DFT results

[LDA] PbCr5 (Cmmm) (remark: doubtful): magnetization M = 0.33 μ_B/atom
[r²SCAN] Ag2SiS3 (Cc) (remark: doubtful): harmonic mean of the directional hole effective masses = 1.669 m0
[r²SCAN+U shifted to the HSE06 gap] RhCoCa3O6 (P-1): n(0) = 2.32, high-frequency relative permittivity = 5.38, index of refraction n for 589 nm light = 2.26, long-wavelength Δn = 0.297, birefringence (λ = 589 nm) = 1.167, photon energy hν at the 1 per micron onset of direct absorption = 1.64 eV
[r²SCAN+rVV10] C8H16CuN2O5 (Pmmn): hull distance = 181 meV/atom, cohesive energy per atom = 4.38 eV atom⁻¹, theoretical density = 1.90 g cm⁻³
[r²SCAN+SOC] In4IrSr (Pmma), hole carriers (remark: The undoped crystal's own electrons and holes change the coefficient by 10 μV/K or more up to 10²¹ per cm³ at 300 K, up to 10²¹ at 600 K and up to 10²¹ at 900 K, and the second set's often at heavier doping and lower temperature too. Those values hang on the overlap, and on giving electrons and holes the same relaxation time. HSE06 gives these bands no gap): maximum power factor divided by relaxation time at 300 K = 0.037 ×10¹⁰ W/(m K² s), maximum power factor divided by relaxation time at 600 K = 0.25 ×10¹⁰ W/(m K² s), maximum power factor divided by relaxation time at 900 K = 0.67 ×10¹⁰ W/(m K² s)
[r²SCAN+rVV10] cubic Ni3Si(100)/cubic SrTiO3(100) junction (remark: this method failed a lab check: work of separation): work per unit area to separate the interface into two free surfaces = 2.38 J/m^2
[HSE06] AlKSiO4 (I-4), neutral Si on the Al site, simulation box of 28 atoms: calculated maximum bandgap in the neighbourhood of the Fermi energy = 6.142 eV, calculated HOMO-LUMO energy gap ΔEHL = 0.000 eV
[r²SCAN] La4FeRu3As4O4 (P-42m): N(EF) = 0.16 per eV per atom